compound  symmetry  method  net moment per formula unit [μB]
Na$_2$PtS$_3$  C2/m, no. 12  HSEsol  0.00